DFT results

According to r²SCAN, Li<sub>2</sub>ZnGa in F-43m, No. 216 has a mean Bader basin volume (Li) of 3.5 Å³, a mean Bader basin volume (Zn) of 22.8 Å³ and a mean Bader basin volume (Ga) of 27.0 Å³. At the r2SCAN+rVV10 level, C10H8CdClN3S in P-1, No. 2 shows a mean Bader basin volume (Cd) of 15.7 Å³, a mean Bader basin volume (C) of 10.3 Å³, a mean Bader basin volume (N) of 16.0 Å³, a mean Bader basin volume (H) of 5.9 Å³, a mean Bader basin volume (S) of 28.0 Å³ and a mean Bader basin volume (Cl) of 32.3 Å³. At the r2SCAN+rVV10 level, Cs<sub>2</sub>RuBr<sub>5</sub>Cl in I4mm, No. 107 shows a mean Bader basin volume (Cs) of 35.7 Å³, a mean Bader basin volume (Ru) of 13.8 Å³, a mean Bader basin volume (Br) of 34.9 Å³ and a mean Bader basin volume (Cl) of 30.7 Å³. At the r²SCAN level, Ca<sub>2</sub>HfZrAs<sub>4</sub> in P2/m, No. 10 shows a mean Bader basin volume (Ca) of 13.6 Å³, a mean Bader basin volume (Hf) of 14.3 Å³, a mean Bader basin volume (Zr) of 14.4 Å³ and a mean Bader basin volume (As) of 31.8 Å³. At the r²SCAN level, A15 Zr<sub>3</sub>Au shows a mean Bader basin volume (Zr) of 17.9 Å³ and a mean Bader basin volume (Au) of 29.8 Å³. According to r²SCAN, Sc<sub>2</sub>NSe in R-3m, No. 166 has a mean Bader basin volume (Sc) of 10.1 Å³, a mean Bader basin volume (N) of 16.0 Å³ and a mean Bader basin volume (Se) of 25.4 Å³. According to r²SCAN, PdAsO<sub>4</sub>·H<sub>2</sub>O in C2/c, No. 15 has a mean Bader basin volume (Pd) of 12.7 Å³, a mean Bader basin volume (H) of 1.5 Å³, a mean Bader basin volume (As) of 7.8 Å³ and a mean Bader basin volume (O) of 14.7 Å³. According to r2SCAN+rVV10, C6H6O3 in P-1 has a mean Bader basin volume (C) of 8.8 Å³, a mean Bader basin volume (H) of 5.3 Å³ and a mean Bader basin volume (O) of 15.2 Å³.